DFT results

formula  space group  system  theory  remark  ΔH_f [eV per atom]
hexagonal Rb₅LiSb₂  P6₃/mmc  -  r2SCAN+rVV10  -  -0.54
trigonal CoFe  P3̄m1  -  PET-OMat-S (machine-learned potential)  not the ground state  0.05
orthorhombic Fe₃Pd₁₃  Amm2  -  r2SCAN  -  -0.13
cubic Ta₂MoOs  Fm3̄m  -  HSE06  -  -0.55
tetragonal SrRhNiSb₂  P4/nmm  -  SevenNet-l3i5 (machine-learned potential)  -  -0.64
trigonal PbVTeO₆  P3̄1c  -  r2SCAN  -  -1.70
triclinic Ba₁₅MoP₄₈  P1  spin polarization neglected  r2SCAN+rVV10  -  -0.74
tetragonal Y₂CoPt₃Si₄  P4̄m2  -  r2SCAN  -  -1.08
hexagonal La₃RuAl₃Si₂  P6̄2m  -  r2SCAN  -  -0.68
hexagonal Ba₂Pd  P6₃/mmc  -  r2SCAN  -  -0.33
orthorhombic LaRhGa  Amm2  -  r2SCAN-L  doubtful: it includes the strain energy of another functional's geometry  -0.80
Nb2FeMn  Fm-3m  -  HSE06  doubtful  0.22
Yb2LuBiO6  P21/c  -  r2SCAN  -  -2.87
Rb7TeCl5  Cmcm  -  r2SCAN+rVV10  -  -2.00
monoclinic RbYSnTe₃  P2₁/m  -  r2SCAN+rVV10  -  -1.18
tetragonal MgGe₂S₂Se  I4/mmm  -  r2SCAN  -  -0.59